First-principles data

Formula, Space group, Theory, Result
Cs2KLa3Se3Te3, "P1, triclinic", PET-MAD-S 1.6 (machine-learned potential), unit cell volume (Z = 1) 461.9 Å³; volume per atom 38.49 Å³
chalcopyrite CuGaTe2, I-42d, HSE06, unit-cell volume (Z = 4) 442.4 Å³
CdHg2S3, P3m1, LDA, volume of the conventional unit cell 148.9 Å³; number of atoms in the cell 6
Co3O5Ti, "C2, monoclinic", r²SCAN+U, unit cell volume (36 atoms) 371.5 Å³